Calculated properties

r2SCAN+rVV10 predicts that C14H22CoN4O12 (P-1) has a unit-cell volume of 466.9 Å³ and a number of atoms in the cell of 53.
GGA-PBEsol predicts that Ti2CoCu (I4/mmm) has a unit-cell volume (16 atoms) of 213.0 Å³ and a volume per atom of 13.31 Å³.
r2SCAN+rVV10 predicts that Mo3Te4 (R-3) has a unit-cell volume (hexagonal axes) of 1074 Å³ and a number of formula units Z of 6.
LDA gives NaGaGeSe2S2 (C2) a unit-cell volume (14 atoms) of 339.8 Å³ and a volume per atom of 24.27 Å³.
MACE-MPA-0+D3(BJ) (machine-learned potential) gives Zr3TiS8 (R-3m) a unit-cell volume (hexagonal axes) of 786.9 Å³, a number of formula units Z of 3 and a volume per atom of 21.86 Å³.
PET-OMat-S (machine-learned potential) gives Al4AsSb3 (Cmmm) a unit-cell volume of 343.1 Å³ and a number of formula units Z of 2.
GFN1-xTB (tight binding) predicts that GaP (R-3m) has a unit-cell volume (hexagonal axes) of 282.6 Å³ and a number of atoms in the cell of 12.
GFN1-xTB (tight binding) gives Ga3AlAs3Bi (Amm2) a unit-cell volume of 428.3 Å³, a number of atoms in the cell of 16 and a volume per atom of 26.77 Å³.